According to PBEsol+D3(BJ), a sheet of In2Ga2Se3Te (Pm) (2 layers) has a cleavage energy Ecl of 0.50 J m⁻². According to rev-vdW-DF2, a 2D slab of α-GeSe (2 layers) (remark: doubtful) has a cleavage energy Ecl of 0.47 J m⁻². According to PBE+D3(BJ), a sheet of Bi2Te3 (R-3m) (2 layers) has a cleavage energy Ecl of 0.45 J m⁻². According to rev-vdW-DF2, a 2D slab of BN (P-6m2) (4 layers) has a cleavage energy Ecl of 0.39 J m⁻². At the PBEsol+D3(BJ) level, a sheet of Sn2GeSe6 (P-31m) (2 layers) shows a cleavage energy Ecl of 0.60 J m⁻². According to DFT-LDA, a 2D slab of C (Fmmm) (1 layer) has a cleavage energy Ecl of 0.13 J m⁻². According to DFT-LDA, a 2D slab of BAs (P63/mmc) (2 layers) (remark: doubtful: differences from other cells or methods may come from unequal k-meshes, smearings or other settings) has a cleavage energy Ecl of 0.15 J m⁻². According to PET-OMAD-S+D3(BJ) (machine-learned potential), a sheet of ZrTiSeS5 (Pm) (2 layers) has a cleavage energy Ecl of 0.66 J m⁻². At the r2SCAN+rVV10 level, a 2D slab of ZrSnS4 (P2/m) (1 layer) shows a cleavage energy Ecl of 0.27 J m⁻². According to r2SCAN+rVV10, a 2D slab of rhombohedral CrBr3 (1 layer) has a cleavage energy Ecl of 0.21 J m⁻². According to DFT-LDA, a sheet of Bi3Se4 (R-3m) (1 layer) has a cleavage energy Ecl of 0.28 J m⁻². At the PBE+D3(BJ) level, a 2D slab of FeOCl-type HfNCl (2 layers) shows a cleavage energy Ecl of 0.25 J m⁻². According to PBE+D3(BJ), a 2D slab of Hf3ZrSe8 (P-3m1) (1 layer) has a cleavage energy Ecl of 0.43 J m⁻². At the PET-OMAD-S+D3(BJ) (machine-learned potential) level, a sheet of AgInI4 (P2/m) (3 layers) shows a cleavage energy Ecl of 0.44 J m⁻². According to r2SCAN+D3(BJ), a 2D slab of Hf2TiS6 (C2/m) (2 layers) has a cleavage energy Ecl of 0.37 J m⁻². At the DFT-LDA level, a sheet of SnSSe (P3m1) (1 layer) shows a cleavage energy Ecl of 0.19 J m⁻².